First-principles data

hexagonal Sc2Al (#194), (10-10)-oriented surface, terminated by ScAl over 2 Sc by r²SCAN -> tensile surface stress averaged over directions 1.7 N/m
CaRuO3 (Pnma), (100) surface, ending in 2 O over Ca by r²SCAN -> tensile surface stress averaged over directions -0.1 N/m
orthorhombic Ta2NbC3 (#71), (101)-oriented surface, terminated by TaC over NbC by r²SCAN -> tensile surface stress averaged over directions 0.9 N/m
orthorhombic Sr2IrO5 (#62), (001)-oriented surface, terminated by SrO over 2 O by r²SCAN -> tensile surface stress averaged over directions 0.7 N/m
orthorhombic Tb3NiSi2 (#62), (100)-oriented surface, terminated by Si over Tb by r²SCAN -> tensile surface stress averaged over directions 1.3 N/m
C13H10CdFNO5 (P-1), (001) surface, ending in H over CHF, 2 C and 2 C by r2SCAN+rVV10 -> tensile surface stress averaged over directions 0.1 N/m
IrGa3 (P42/mnm), (111) surface, ending in half a plane of Ga over Ga by r²SCAN -> tensile surface stress averaged over directions 2.4 N/m
D1a MoNi4, (121)-oriented surface, terminated by MoNi4 over MoNi4 by r²SCAN -> tensile surface stress averaged over directions 2.9 N/m
tetragonal YSc2InO (#123), (101)-oriented surface, terminated by half a plane of ScInO over YSc by r²SCAN -> tensile surface stress averaged over directions 1.2 N/m
monoclinic Ca2Ir2Si (#15), (001)-oriented surface, terminated by half a plane of Si over Ca by r²SCAN -> tensile surface stress averaged over directions 1.9 N/m
tetragonal CuIn2PSe2 (#119), (100)-oriented surface, terminated by CuIn2PSe2 over CuIn2PSe2 by r2SCAN+rVV10 -> tensile surface stress averaged over directions 0.5 N/m
tetragonal Sc5BSe4 (#87), (101)-oriented surface, terminated by half a plane of Sc over Se by r²SCAN -> tensile surface stress averaged over directions 0.8 N/m
orthorhombic YPdSi2 (#62), (210)-oriented surface, terminated by Pd over Si by r²SCAN -> tensile surface stress averaged over directions 1.1 N/m
hexagonal BaIn2P2 (#194), (10-11)-oriented surface, terminated by half a plane of BaIn2 over In by r2SCAN+rVV10 -> tensile surface stress averaged over directions 0.1 N/m
silver subfluoride (Ag2F) (P-3m1), (10-10) surface, ending in Ag over F by r²SCAN -> tensile surface stress averaged over directions 0.4 N/m
cubic europium hexaboride (EuB6) (#221), (100)-oriented surface, terminated by half a plane of Eu over B by r²SCAN -> tensile surface stress averaged over directions -1.2 N/m
monoclinic NaGe6As6 (#12), (20-1)-oriented surface, terminated by As over Ge by r²SCAN -> tensile surface stress averaged over directions 0.5 N/m
rhombohedral Sc4Rh2Pd (#166), (01-12)-oriented surface, terminated by half a plane of Pd over 2 Sc by r²SCAN -> tensile surface stress averaged over directions 2.5 N/m
DyNi2B2 (C2/c), (11-1) surface, ending in Dy over Ni by r²SCAN -> tensile surface stress averaged over directions 1.6 N/m
orthorhombic lead selenide (PbSe) (#63), (111)-oriented surface, terminated by PbSe over PbSe by r2SCAN+rVV10 -> tensile surface stress averaged over directions 0.1 N/m
monoclinic tantalum dioxide (TaO2) (#14), (11-1)-oriented surface, terminated by O over O and Ta by r²SCAN -> tensile surface stress averaged over directions -0.3 N/m
tetragonal TaSe4 (#124), (210)-oriented surface, terminated by Se over Se, Se and Se by r²SCAN -> tensile surface stress averaged over directions -0.1 N/m
monoclinic YMg11Pd (#12), (010)-oriented surface, terminated by half a plane of Mg over 2 Mg and 2 Mg by r²SCAN -> tensile surface stress averaged over directions 0.2 N/m
Ba2Mg3In5 (P-4m2), (112) surface, ending in 2 In over Ba2Mg3In by r²SCAN -> tensile surface stress averaged over directions 0.4 N/m
tetragonal Rh2MoO6 (#136), (110)-oriented surface, terminated by O (out of 3 O) over 2 O (out of 3 O) and Rh4Mo2O6 by r²SCAN -> tensile surface stress averaged over directions 1.0 N/m
hcp aluminum, (0001)-oriented surface, terminated by Al over Al by r²SCAN -> tensile surface stress averaged over directions 1.7 N/m
K6ZnBi5 (Pmmn), (011) surface, ending in KBi over K by r2SCAN+rVV10 -> tensile surface stress averaged over directions 0.1 N/m
tetragonal Tl5Te2Cl (#140), (101)-oriented surface, terminated by half a plane of Tl over Te, Tl, Cl, Tl, Te and 3 Tl by r2SCAN+rVV10 -> tensile surface stress averaged over directions 0.2 N/m
trigonal SrCd2Sb2 (#164), (10-12)-oriented surface, terminated by half a plane of Sr over Cd by r2SCAN+rVV10 -> tensile surface stress averaged over directions 0.1 N/m
hexagonal Co3Si (#194), (10-11)-oriented surface, terminated by CoSi over 2 Co by r²SCAN -> tensile surface stress averaged over directions 1.7 N/m
hexagonal La6NiGa2 (#189), (10-10)-oriented surface, terminated by La over Ga by r²SCAN -> tensile surface stress averaged over directions 0.5 N/m
rhombohedral BaAg6F12 (#166), (0001)-oriented surface, terminated by BaAg6F12 over BaAg6F12 by r²SCAN -> tensile surface stress averaged over directions 0.8 N/m